When neutral $\mathrm{V_{Ni}}$ (site 3 of 7) in orthorhombic CoPdNi$_{14}$ (space group #38) (periodic cell with 48 atoms) is calculated with r2SCAN (remark: doubtful), the total spin magnetic moment of the cell is 37.02 Bohr magnetons.